Crystal & Space group & System & Theory & Remark & Result \\
\hline
orthorhombic YZn & Cmcm & - & DFT-HSE06 & - & average DOS within approximately ±0.2 eV of the Fermi level 0.747 states/eV per atom; Fermi velocity averaged over the Fermi surface 3.664 10⁵ m/s \\
tetragonal TaRh$_{2}$Ru & P4/mmm & - & optB88-vdW & - & average DOS within approximately ±0.2 eV of the Fermi level 0.813 states/eV per atom; Fermi velocity averaged over the Fermi surface 4.654 10⁵ m/s \\
tetragonal Rb₂BaPtO₄ & No. 119 & - & DFT-PBEsol & doubtful: a missing or small moment may come from starting with too little spin, or none & average DOS within approximately ±0.2 eV of the Fermi level 1.357 states/eV per atom \\
tetragonal Mg$_{3}$PtPd$_{2}$ & P4/mmm & (110) facet, 12.7 Å thin film & DFT-PBEsol & - & average DOS within approximately ±0.2 eV of the Fermi level 0.399 states/eV per atom \\
orthorhombic Pt$_{2}$FeCo & Imm2 & - & HSE03 & - & average DOS within approximately ±0.2 eV of the Fermi level 0.466 states/eV per atom; degree of spin polarisation around E$_{F}$ -42.77 %; maximum local spin moment 3.442 Bohr magnetons \\
orthorhombic PdFe$_{2}$B & Cmcm & - & DFT-PBEsol & - & average DOS within approximately ±0.2 eV of the Fermi level 0.684 states/eV per atom; degree of spin polarisation around E$_{F}$ -25.68 %; maximum local spin moment 2.123 Bohr magnetons \\
rhombohedral V$_{2}$SbS & R3m & - & DFT-HSE06 & - & average DOS within approximately ±0.2 eV of the Fermi level 0.802 states/eV per atom; Fermi velocity averaged over the Fermi surface 3.058 10⁵ m/s \\
cubic TiCr$_{2}$ & Fd-3m & -1.5% (001) biaxial strain & OFR2 & - & average DOS within approximately ±0.2 eV of the Fermi level 0.523 states/eV per atom; energy relative to the unstrained structure 5.774 meV per atom; mean biaxial stress (tension positive) -4.669 GPa \\